Calculated properties

Compound; Space group; Theory; Result
TiNb₆Mo₃; P2₁/m; r2SCAN; volume of the unit cell (Z = 2) 342.0 Å³
NaCuAl₂Se₄; I-4; PET-MAD-S 1.6+D3(BJ) (machine-learned potential); volume of the conventional unit cell (16 atoms) 376.1 Å³